DFT results

[r2SCAN meta-GGA] cubic cesium barium rhodium fluoride CsBaRhF6 (space group No. 216): F 2p orbital occupancy per atom = 5.7, centroid of the occupied F 2p PDOS (E_VBM = 0) = -3.98 eV
[r2SCAN meta-GGA] orthorhombic intermetallic Sc5Ta (space group No. 38): Sc 3d orbital occupancy per atom = 1.9, band center ε_3d − E_F of occupied Sc states = -0.99 eV, Ta 5d orbital occupancy per atom = 4.1, band center ε_5d − E_F of occupied Ta states = -1.24 eV
[r2SCAN meta-GGA] Mn3NiAs4 (space group P2/m): Mn 3d orbital occupancy per atom = 5.6, band center ε_3d − E_F of occupied Mn states = -3.17 eV, Ni 3d orbital occupancy per atom = 8.8, band center ε_3d − E_F of occupied Ni states = -2.19 eV, As 4s orbital occupancy per atom = 1.7, band center ε_4s − E_F of occupied As states = -11.54 eV
[r2SCAN meta-GGA] tetragonal intermetallic Ta2Rh2Au (space group No. 127): Ta 5d orbital occupancy per atom = 3.9, band center ε_5d − E_F of occupied Ta states = -3.04 eV, Rh 4d orbital occupancy per atom = 8.2, band center ε_4d − E_F of occupied Rh states = -3.59 eV, Au 5d orbital occupancy per atom = 9.6, band center ε_5d − E_F of occupied Au states = -4.79 eV
[r2SCAN meta-GGA] Ti4Ru3Al (space group Pmmm): Ti 3d orbital occupancy per atom = 2.8, band center ε_3d − E_F of occupied Ti states = -2.64 eV, Ru 4d orbital occupancy per atom = 7.4, band center ε_4d − E_F of occupied Ru states = -3.23 eV, Al 3p orbital occupancy per atom = 2.5, band center ε_3p − E_F of occupied Al states = -3.31 eV
[r2SCAN meta-GGA] Heusler Co2MnGa (space group Fm-3m): Ga 4p orbital occupancy per atom = 2.7, band center ε_4p − E_F of occupied Ga states = -3.68 eV
[r2SCAN meta-GGA] monoclinic intermetallic LaRhZn3 (space group No. 11): La 5d orbital occupancy per atom = 2.8, band center ε_5d − E_F of occupied La states = -2.54 eV, La 4f orbital occupancy per atom = 0.2, band center ε_4f − E_F of occupied La states = -1.68 eV, Rh 4d orbital occupancy per atom = 8.6, band center ε_4d − E_F of occupied Rh states = -2.19 eV
[r2SCAN meta-GGA] orthorhombic intermetallic W13Mn3 (space group No. 38): W 5d orbital occupancy per atom = 5.0, band center ε_5d − E_F of occupied W states = -2.96 eV, Mn 3d orbital occupancy per atom = 5.7, band center ε_3d − E_F of occupied Mn states = -2.32 eV
[r²SCAN+U] rhombohedral lead plutonium fluoride PbPuF6 (space group No. 166): Pb 6s orbital occupancy per atom = 1.9, centroid of the occupied Pb 6s PDOS (E_VBM = 0) = -4.95 eV, Pb 6p orbital occupancy per atom = 0.6, centroid of the occupied Pb 6p PDOS (E_VBM = 0) = -4.39 eV, Pu 6d orbital occupancy per atom = 1.1, centroid of the occupied Pu 6d PDOS (E_VBM = 0) = -3.97 eV
[r2SCAN meta-GGA] orthorhombic potassium indium oxide K5InO4 (space group No. 59): O 2p orbital occupancy per atom = 5.2, centroid of the occupied O 2p PDOS (E_VBM = 0) = -0.55 eV
[r2SCAN meta-GGA] cubic intermetallic LaNi4In (space group No. 216): In 5s orbital occupancy per atom = 1.2, band center ε_5s − E_F of occupied In states = -6.05 eV, In 5p orbital occupancy per atom = 2.1, band center ε_5p − E_F of occupied In states = -3.49 eV
[r²SCAN+U] monoclinic copper ruthenium oxide CuRu2O6 (space group No. 5): Cu 3d orbital occupancy per atom = 9.1, band center ε_3d − E_F of occupied Cu states = -4.27 eV, Ru 4d orbital occupancy per atom = 5.7, band center ε_4d − E_F of occupied Ru states = -4.46 eV, O 2p orbital occupancy per atom = 4.8, band center ε_2p − E_F of occupied O states = -4.24 eV
[r2SCAN meta-GGA] monoclinic zirconium titanium antimonide ZrTiSb2 (space group No. 4): Sb 5p orbital occupancy per atom = 3.5, band center ε_5p − E_F of occupied Sb states = -3.39 eV
[r2SCAN meta-GGA] tetragonal intermetallic Ag12GaAl3 (space group No. 123): Al 3p orbital occupancy per atom = 2.6, band center ε_3p − E_F of occupied Al states = -3.51 eV
[r2SCAN meta-GGA] orthorhombic yttrium nickel arsenide YNi4As (space group No. 65): As 4p orbital occupancy per atom = 3.8, band center ε_4p − E_F of occupied As states = -5.32 eV
[r²SCAN+rVV10] orthorhombic strontium magnesium bismuth antimonide Sr2MgBiSb (space group No. 36): Sb 5p orbital occupancy per atom = 4.9, centroid of the occupied Sb 5p PDOS (E_VBM = 0) = -1.62 eV
[r2SCAN meta-GGA] tetragonal intermetallic HfNb2In (space group No. 123): Hf 5d orbital occupancy per atom = 3.0, band center ε_5d − E_F of occupied Hf states = -1.82 eV, Nb 4d orbital occupancy per atom = 4.3, band center ε_4d − E_F of occupied Nb states = -1.64 eV, In 5s orbital occupancy per atom = 1.0, band center ε_5s − E_F of occupied In states = -6.57 eV
[r2SCAN meta-GGA] Li4MoO5 (space group P-1): Mo 4d orbital occupancy per atom = 3.4, centroid of the occupied Mo 4d PDOS (E_VBM = 0) = -4.21 eV, O 2p orbital occupancy per atom = 5.0, centroid of the occupied O 2p PDOS (E_VBM = 0) = -2.01 eV
[r²SCAN+rVV10] monoclinic La6SiAs2Se3 (space group No. 12): La 5d orbital occupancy per atom = 2.0, La 4f orbital occupancy per atom = 0.2, band center ε_4f − E_F of occupied La states = -2.18 eV, Si 3p orbital occupancy per atom = 3.0, band center ε_3p − E_F of occupied Si states = -1.29 eV, As 4s orbital occupancy per atom = 1.5
[r²SCAN+rVV10] orthorhombic potassium sodium lithium bromide KNa2LiBr4 (space group No. 63): K 3p orbital occupancy per atom = 6.0, centroid of the occupied K 3p PDOS (E_VBM = 0) = -11.91 eV, Br 4p orbital occupancy per atom = 5.8, centroid of the occupied Br 4p PDOS (E_VBM = 0) = -1.01 eV
[r²SCAN+U] triclinic strontium chromium oxide Sr3Cr2O8 (space group No. 2): Cr 3d orbital occupancy per atom = 3.9, centroid of the occupied Cr 3d PDOS (E_VBM = 0) = -5.12 eV, O 2p orbital occupancy per atom = 5.0, centroid of the occupied O 2p PDOS (E_VBM = 0) = -4.12 eV
[r2SCAN meta-GGA] orthorhombic niobium manganese arsenide NbMnAs2 (space group No. 62): As 4p orbital occupancy per atom = 3.7, band center ε_4p − E_F of occupied As states = -4.09 eV
[r2SCAN meta-GGA] tetragonal gallium tin germanide GaSn2Ge (space group No. 122): Ga 4s orbital occupancy per atom = 1.2, band center ε_4s − E_F of occupied Ga states = -6.23 eV, Ga 4p orbital occupancy per atom = 2.1, band center ε_4p − E_F of occupied Ga states = -2.62 eV, Sn 5s orbital occupancy per atom = 1.3, band center ε_5s − E_F of occupied Sn states = -7.19 eV
[r²SCAN+U] Zn2FeSbO6 (space group R3): Sb 5p orbital occupancy per atom = 1.1, centroid of the occupied Sb 5p PDOS (E_VBM = 0) = -4.94 eV, O 2p orbital occupancy per atom = 5.2, centroid of the occupied O 2p PDOS (E_VBM = 0) = -2.73 eV